Computed values

ScTiRh (P4/nmm, No. 129) | r2SCAN | interband imaginary permittivity ε″ at 0.5 eV: 74 | interband imaginary permittivity ε″ at 0.75 eV: 49 | interband imaginary permittivity ε″ at 1 eV: 42 | interband imaginary permittivity ε″ at 1.25 eV: 31 | interband imaginary permittivity ε″ at 1.5 eV: 28 | interband imaginary permittivity ε″ at 2 eV: 27